Formula, Space group, Case, Functional, Result
Ba1 S4 Si1 Sr1, P21/m, at 300 K, r2SCAN+rVV10, κL 0.69 W/(m·K); isotopically pure κph 0.71 W/(m·K); lattice contribution to the thermal conductivity with 100 nm grains 0.60 W/(m·K); lattice thermal diffusivity (D_lat) 0.48 mm²/s; isochoric heat capacity per unit volume 1.45 MJ/(m³ K); heat-capacity-weighted anharmonic linewidth-to-frequency ratio in percent 7.1
Ba3 N8 O6 P6, P-3, -, r2SCAN, percentage change in lattice constant a for a volume change of 1% 0.24; linear strain along c (%) per 1% increase in volume 0.51